According to r2SCAN+rVV10, the Co-Fe compound CoFe (space group Pnma) has a formation energy of 0.01 eV/atom. At the r2SCAN+U level, the potassium barium tungsten oxide K₃Ba₂WO₆ (space group P1̄) shows an energy above hull of 77 meV/atom and a density of 5.18 g/cm³. According to PBEsol, the hafnium tungsten nitride Hf₂WN₃ (space group Immm) has a formation energy of -1.27 eV/atom. According to r2SCAN, the Sr-Pd-Ga compound SrPd₂Ga (space group R3̄m) has a bulk modulus of 91 GPa. At the r2SCAN level, the rubidium mercury ruthenium oxide RbHgRu₂O₈ (space group C2/m) shows a hole mass (at 10° from a) of 2.7 m_e, a hole mass (at 10° from the normal to the ab plane) of 6.3 m_e and a hole mass (along b) of 6.4 m_e. At the GLLB-SC level, As₂O₃ (space group R3m) shows a theoretical smallest direct gap of 5.302 eV. Measurements on As2O3 (monoclinic, P21/c) find a band gap of 4.0 eV. According to r2SCAN+rVV10 with HSE06 band edges, a Cd-site vacancy in ordered Mg₀.₂Hg₀.₄Cd₀.₄Se (space group I4̄m2) has a unpaired electrons (charge +2) of 0.00, a unpaired electrons (charge -1) of 1 and a unpaired electrons (charge -2) of 0.00. According to r2SCAN, the Ba-Mg-Zn-Ga compound Ba₂Mg₄Zn₃Ga (space group P4̄m2) has an electrons per atom (filled shells, Ga 4p) of 3.5 and a band centre from the Fermi level (filled shells, Ga 4p) of -1.54 eV. According to r2SCAN, the strontium platinum germanide Sr₂PtGe (space group P2₁/m) has a wavelength (dip in reflectance) of 450 nm and a reflectance (dip in reflectance) of 32 %. According to r2SCAN, PbSO3 (space group P21/m) has an isochoric specific heat at 298 K of 0.325 J/(g K). According to r2SCAN, Si₀.₆₇Al₀.₃₃Ox glass (remark: a learned potential made the glass) has a static dielectric constant of 4.54. According to r2SCAN, the calcium iron cobalt carbide CaFeCoC₂ (space group I4̄m2) has a bulk modulus of 144 GPa.